tetragonal Al₂PAs in P4̄m2
functional: GFN1-xTB (tight binding)
lowest zone-center optical phonon frequency (negative if imaginary): 85.90 cm⁻¹

rhombohedral K₂BrI in R3̄m
functional: HSE06
lowest zone-center optical phonon frequency (negative if imaginary): 55.84 cm⁻¹

ScTeCl in Pmmn
functional: PET-OMAD-S+D3(BJ) (machine-learned potential)
lowest zone-center optical phonon frequency (negative if imaginary): 56.79 cm⁻¹

rhombohedral Sn₃ZrS₈ in R3̄m
functional: HSE06+D3(BJ)
lowest zone-center optical phonon frequency (negative if imaginary): 19.23 cm⁻¹

tetragonal Bi₂Mn₂Ca in I4/mmm, at 0.5 GPa
functional: PBEsol
lowest zone-center optical phonon frequency (negative if imaginary): 39.91 cm⁻¹

Sc3Sb2Se in Immm, -3.6% uniaxial strain along [100]
functional: r2SCAN
lowest zone-center optical phonon frequency (negative if imaginary): 69.64 cm⁻¹

K2MgSnTe4 in I-42m
functional: vdW-DF2
lowest zone-center optical phonon frequency (negative if imaginary): 51.08 cm⁻¹

tetragonal PtRh₂Ru in I4̄m2, +1.5% uniaxial strain along [001]
functional: HSE06
lowest zone-center optical phonon frequency (negative if imaginary): 138.3 cm⁻¹

orthorhombic Mg₃K₂GeP₄ in C222
functional: r2SCAN
lowest zone-center optical phonon frequency (negative if imaginary): 59.41 cm⁻¹
average κL at 300 K: 1.836 W/mK
average lattice thermal conductivity of the isotopically pure crystal at 300 K: 1.870 W/mK

rock-salt MgSe in Fm3̄m, +1.2% uniaxial strain along [001]
functional: PBEsol
lowest zone-center optical phonon frequency (negative if imaginary): 166.0 cm⁻¹
mean electronic dielectric constant ε∞: 6.640
static refractive index n(0) averaged over directions: 2.577
ne − no: 0.010
lab value: unstrained MgSe (rock salt, Fm-3m): refractive index 2.44 (at 589 nm); unstrained MgSe (rock-salt, Fm-3m): electronic permittivity 5.95

tetragonal Li₂SrTe₂ in I4/mmm
functional: LDA
lowest zone-center optical phonon frequency (negative if imaginary): 71.69 cm⁻¹

hexagonal Ba₃Si₅ in P6̄2m
functional: HSE06
lowest zone-center optical phonon frequency (negative if imaginary): 85.06 cm⁻¹

tetragonal RuHf₂ in P4/mmm
functional: HSE06
lowest zone-center optical phonon frequency (negative if imaginary): 67.65 cm⁻¹

monoclinic Ba₂N₂Br in C2/c
functional: r2SCAN
lowest zone-center optical phonon frequency (negative if imaginary): 57.84 cm⁻¹

NaSc2BiO6 in R3, at 8 GPa
functional: r2SCAN
lowest zone-center optical phonon frequency (negative if imaginary): 163.4 cm⁻¹

monoclinic TaNa₃Se₃S in Cm
functional: HSE06
lowest zone-center optical phonon frequency (negative if imaginary): 40.32 cm⁻¹

tetragonal InPd₇ in I4/mmm, +1% uniaxial strain along [100]
functional: PET-MAD-S 1.6 (machine-learned potential)
lowest zone-center optical phonon frequency (negative if imaginary): 91.78 cm⁻¹

trigonal Ni₁₂V₂Si₇ in P3̄
functional: MACE-MPA-0 (machine-learned potential)
lowest zone-center optical phonon frequency (negative if imaginary): -110.8 cm⁻¹

BeZnGe2Bi4 in I-4
functional: PET-OMat-S (machine-learned potential)
remark: metallic, and in good metals electrons carry most of the heat; the lattice part leaves out scattering by electrons, so may be too high
lowest zone-center optical phonon frequency (negative if imaginary): 39.44 cm⁻¹
average κL at 300 K: 7.448 W/mK
phonon thermal conductivity perpendicular to the c-axis at 300 K: 7.663 W/mK
c-axis component of the lattice thermal conductivity tensor at 300 K: 7.019 W/mK
average lattice thermal conductivity of the isotopically pure crystal at 300 K: 7.514 W/mK

Sr2AgAuO4 in C2/m
functional: PBEsol
lowest zone-center optical phonon frequency (negative if imaginary): 67.82 cm⁻¹
mean electronic dielectric constant ε∞: 6.447
static refractive index n(0) averaged over directions: 2.539

monoclinic TiNi, +2% uniaxial strain along [100]
functional: r2SCAN
lowest zone-center optical phonon frequency (negative if imaginary): 149.0 cm⁻¹

trigonal RhLiRb₂Br₆ in P3̄m1, +3% uniaxial strain along [11-20], other dimensions held
functional: r2SCAN
lowest zone-center optical phonon frequency (negative if imaginary): 20.44 cm⁻¹
mean electronic dielectric constant ε∞: 3.326
static refractive index n(0) averaged over directions: 1.824

AgAlSiS4 in I-4, +1% biaxial strain in the (001) plane
functional: N12
lowest zone-center optical phonon frequency (negative if imaginary): 68.42 cm⁻¹
mean electronic dielectric constant ε∞: 4.983
static refractive index n(0) averaged over directions: 2.232
ne − no: -0.021

magnetite (Fe₃O₄) in Fd3̄m
functional: CHGNet 0.3.0 (machine-learned potential)
lowest zone-center optical phonon frequency (negative if imaginary): 69.88 cm⁻¹

tetragonal Cd₂GeSe₄ in I4̄2m, +1.6% biaxial strain in the (001) plane
functional: PBEsol
lowest zone-center optical phonon frequency (negative if imaginary): 50.78 cm⁻¹
mean electronic dielectric constant ε∞: 7.240
static refractive index n(0) averaged over directions: 2.691

cubic TlIrRuHf in F4̄3m
functional: PET-OMAD-S (machine-learned potential)
lowest zone-center optical phonon frequency (negative if imaginary): 136.3 cm⁻¹

rhombohedral Sb2Te3 in R-3m, +1.6% uniaxial strain along [1-100], other dimensions held
functional: r2SCAN+D3(BJ)
lowest zone-center optical phonon frequency (negative if imaginary): 46.31 cm⁻¹

monoclinic C₁₀H₆O₆ in C2/c, at 1 GPa
functional: rVV10
lowest zone-center optical phonon frequency (negative if imaginary): 62.27 cm⁻¹

monoclinic Cd₅SnSeTe₅ in Cm
functional: PET-OMAD-S (machine-learned potential)
lowest zone-center optical phonon frequency (negative if imaginary): 31.29 cm⁻¹

monoclinic Pd₃Pt₆ScY₂ in C2/m, -0.75% biaxial strain in the (010) plane
functional: r2SCAN
lowest zone-center optical phonon frequency (negative if imaginary): 75.60 cm⁻¹

monoclinic Be₂Ba₃As₄ in C2/m
functional: PET-MAD-S 1.6 (machine-learned potential)
lowest zone-center optical phonon frequency (negative if imaginary): 65.29 cm⁻¹

rhombohedral Pb₃GeSe₄ in R3̄m
functional: GFN1-xTB (tight binding)
lowest zone-center optical phonon frequency (negative if imaginary): -193.5 cm⁻¹